{"formula": "SrBr2O4", "sg": "Fddd", "xc": "r²SCAN", "unit cell volume (Z = 8) [Å³]": 934.6}
{"formula": "BaSrGa₂Al₂", "sg": "P4mm, tetragonal", "xc": "SevenNet-0 (machine-learned potential)", "volume of the conventional unit cell (6 atoms) [Å³]": 164.8}